Simulation summary

r²SCAN predicts that intermetallic Li<sub>3</sub>YMg<sub>4</sub> (P4/mmm) has a unit-cell volume (Z = 1) of 177.0 Å³. bond-order (force field) predicts that zinc-blende cadmium telluride (F-43m) has a unit-cell volume (Z = 4) of 272.7 Å³. PBEsol gives ordered BeHg<sub>0.5</sub>Zn<sub>1.5</sub>S<sub>3</sub> (C2) a volume of the conventional unit cell (24 atoms) of 436.4 Å³. HISS predicts that Mg4Co3PtSb4 (P-43m) has a volume of the unit cell (Z = 1) of 219.6 Å³. PBE+U predicts that MgVOF<sub>3</sub> (C222<sub>1</sub>) has a unit-cell volume (24 atoms) of 307.4 Å³. PBE gives Ge5SiN8 (Pm) a unit cell volume of 172.6 Å³, a number of formula units Z of 1 and a volume per atom of 12.33 Å³. r2SCAN+rVV10 gives Sr2Bi2O7 (Imma) a unit-cell volume of 659.6 Å³, a number of formula units Z of 4 and a volume per atom of 14.99 Å³. PBEsol gives Mg<sub>3</sub>CdZn<sub>2</sub>Se<sub>6</sub> (magnesium cadmium zinc selenide) (P1) a volume of the unit cell of 301.6 Å³ and a number of formula units Z of 1. PBEsol predicts that Ca<sub>4</sub>Si<sub>2</sub>Se<sub>7</sub>S (Pm) has a conventional cell volume of 344.5 Å³, a number of formula units Z of 1 and a volume per atom of 24.61 Å³. r²SCAN predicts that K<sub>3</sub>Y(BO<sub>3</sub>)<sub>2</sub> (Pnnm) has a volume of the conventional unit cell (Z = 2) of 352.3 Å³ and a volume per atom of 14.68 Å³. PBEsol gives CaCuPH (P63mc) a unit cell volume of 121.5 Å³ and a number of atoms in the cell of 8. optB86b-vdW gives niobium dioxide chloride (Ama2) a volume of the unit cell (16 atoms) of 294.4 Å³.